N12 gives Zn2HfTiN4 (P2/m) an average electron effective mass of 0.67 m_e.

r2SCAN+rVV10 predicts that the orthorhombic Cu3Sn (100)/tetragonal TiAl3 (101) interface has an ideal work of separation of 2.92 J m⁻², a shortest interatomic distance across the interface of 2.42 Å and a Φ(Cu3Sn) − Φ(TiAl3) of 0.24 eV.

AM05 predicts that NiCu2 (I4/mmm) has an average volume per atom of 10.9 Å^3/atom.

r2SCAN predicts that AgSnGeS4 (Imma) has an elastic constant C11 of 84.3 GPa, an elastic constant C12 of 47.5 GPa, an elastic constant C13 of 56.4 GPa, an elastic constant C22 of 115 GPa, an elastic constant C23 of 64.7 GPa and an elastic constant C33 of 77.4 GPa.

PBEsol predicts that GeSi4C4Sn (P3m1) (remark: without LO-TO splitting) has an ω_max(Γ) of 851 cm⁻¹.

r2SCAN with HSE06 band edges predicts that a S-on-F antisite (S_F) in BaAgSF (P4/nmm) (remark: further charges may be stable) has a zero-phonon transition energy for electron capture by the q = 0 defect of 1.77 eV, a relaxation energy for electron capture in charge state 0 of 0.45 eV, a mean phonon energy of the q → q − 1 electron-capture transition with q = 0 of 25 meV, a lower-bound Huang-Rhys factor for capture of an electron by the defect with charge 0 of 17.7, a configuration-coordinate crossing-point barrier for electron capture by the 0 charge state of 0.98 eV and a PL band maximum ħω_max for radiative capture of a CBM electron in charge state 0 of 1.32 eV.

PET-OMat-S (machine-learned potential) gives K2ZnCl2Br2 (I4/mmm) a lowest ω_opt(Γ) (< 0 if imaginary) of 42.64 cm⁻¹.

r2SCAN predicts that CuCrHfS4 (P2/m) has a Cu 3d orbital occupancy per atom of 9.7, a centroid of the occupied Cu 3d PDOS (E_VBM = 0) of -1.86 eV, a Cr 3d orbital occupancy per atom of 4.7, a centroid of the occupied Cr 3d PDOS (E_VBM = 0) of -2.67 eV, a Hf 5d orbital occupancy per atom of 2.6 and a S 3p orbital occupancy per atom of 4.7.

r2SCAN gives ScNiBN (P4/nmm) a B_0 of 213 GPa.

r2SCAN+rVV10 predicts that Cs3KPo2O6 (P-3m1) has a main component V_zz of the EFG tensor at O of 11.7 ×10²¹ V/m², an O-site field-gradient asymmetry parameter of 0.15, a magnitude of C_Q(O) of 7.23 MHz and a position of the highest-frequency peak in the oxygen NQR spectrum of 2.16 MHz.

r2SCAN+rVV10 predicts that As2Te2Se (R-3m) has a one-dimensional r.m.s. amplitude of vibration of arsenic atoms at 0 K of 0.053 Å, a one-dimensional r.m.s. amplitude of vibration of tellurium atoms at 0 K of 0.040 Å and a one-dimensional r.m.s. amplitude of vibration of selenium atoms at 0 K of 0.048 Å.

r2SCAN predicts that La3IrIn2 (Cmmm) has an In 5s orbital occupancy per atom of 1.2, an In 5s-band center vs. E_F (occupied states) of -5.24 eV, an In 5p orbital occupancy per atom of 2.0 and an In 5p-band center vs. E_F (occupied states) of -1.59 eV.